* Ga2O3 (gallia), diffusion of interstitial Mo, β-phase, 2+ charge state, unpaired electrons: 2: RPA+ on r2SCAN's orbitals (remark: In r2SCAN a form with the displaced host atom further from the guest, or the host further rearranged, lies up to 0.3 eV below the lowest compact form; this method missed its lab check) migration energy Em parallel to [0 1 0] 1.29 eV
* Ni8GeSi7 (space group P-1), Ni migration by the interstitial mechanism, path: the easiest: r2SCAN on a learned potential's paths Em 2.13 eV
* cubic GaP (gallium(III) phosphide) (space group #216), diffusion of interstitial Cr, zinc-blende, 1+ charge state, unpaired electrons: 5: HSE06 three-dimensional migration energy 0.74 eV
* C (carbon), diffusion of interstitial Sn, diamond-cubic, 2+ charge state: r2SCAN (remark: r2SCAN's barrier changed by -0.55 eV from the smaller supercell to the larger, so it may not be converged in the cell's size; In r2SCAN a form with the displaced host atom further from the guest, or the host further rearranged, lies up to 0.5 eV below the lowest compact form) three-dimensional diffusion barrier 4.26 eV
* SiC (carborundum), Ga–vacancy pair moving on the Si sublattice, 3C, 2- charge state, unpaired electrons: 3: RPA+ on HSE06's orbitals (remark: The lowest form has the vacancy as far from the guest as the definition allows, so they may repel, and be kept together only by the definition; If the spin changes on the way, to 1 unpaired electrons, the barrier in r2SCAN could be as low as 3.69 eV; If the spin changes on the way, to 1 unpaired electrons, the barrier in HSE06 could be as low as 3.60 eV; HSE06's gap at that k-point is only 0.49 eV in one structure, and the RPA is unsure at small gaps; The program warned of lost_moment; this method missed its lab check) three-dimensional diffusion barrier 3.86 eV
* Al2O3 (aluminium oxide), diffusion of interstitial Ru, θ-phase, 1+ charge state, unpaired electrons: 1: CCSD(T) embedded in RPA+ (remark: The program warned of embedding_open_shell_cut; this method missed its lab check) migration energy Em parallel to [0 1 0] 0.69 eV
* HfO2 (hafnium dioxide), diffusion of interstitial Br, polar orthorhombic, 1- charge state: RPA+ on r2SCAN's orbitals (remark: In r2SCAN a form with the displaced host atom further from the guest, or the host further rearranged, lies up to 0.3 eV below the lowest compact form; this method missed its lab check) migration energy Em parallel to [0 0 1] 1.14 eV
* strontium fluorapatite (S-FAP), Sr vacancy migration, ion charge: 2, path: the easiest: r2SCAN on a learned potential's paths Em 1.75 eV
* BN (boron nitride), diffusion of interstitial Ni, hexagonal, neutral charge state: CCSD(T) embedded in RPA+ (remark: In this method r2SCAN's two structures are level within 0.03 eV, so they probably aren't its own minimum and saddle, and its own barrier may be higher; It builds on RPA+ on HSE06's orbitals, in which r2SCAN's saddle lies below its minimum, so those structures may not suit this method either; this method missed its lab check) activation energy for migration in the (0 0 1) plane 0.03 eV
* hexagonal GaN (gallium(III) nitride) (space group #186), diffusion of interstitial Cl, wurtzite, 1- charge state: HSE06 (0 0 1) in-plane migration barrier 1.11 eV
* orthorhombic Nb2Ba2O7 (space group #36), Ba vacancy migration, ion charge: 2, path: the easiest: r2SCAN on a learned potential's paths Em 1.78 eV
* ZnSe (zinc(II) selenide), diffusion of interstitial Sn, zinc-blende, neutral charge state: HSE06 (remark: this method missed its lab check) three-dimensional diffusion barrier 0.48 eV
* Y2O3, O migration by the vacancy mechanism, bixbyite, charge +2: RPA+ on HSE06's orbitals (remark: not checked against measurements) migration barrier for a second-nearest-neighbor hop of 2.93 Å 1.23 eV
* AlN (aluminium nitride), Al vacancy migration, wurtzite, 3- charge state: RPA+ on HSE06's orbitals (remark: not checked against measurements) migration barrier for a second-nearest-neighbor hop of 3.11 Å 2.13 eV
* Si2N2O (space group Cmc21), Al migration by the interstitial mechanism, orthorhombic, charge +1: r2SCAN E_mig along [0 0 1] 0.71 eV, diffusion barrier in the (0 1 0) plane (upper limit) 2.92 eV, 3D migration energy Em (upper bound) 3.23 eV
* ZnS, K migration by the interstitial mechanism, zinc-blende, charge +1: RPA+ on r2SCAN's orbitals (remark: The lowest form's or the saddle's largest moves, in the smaller cell and then in HSE06, add up to over 0.8 Å, so HSE06's value is less sure; this method missed its lab check) three-dimensional diffusion barrier 0.29 eV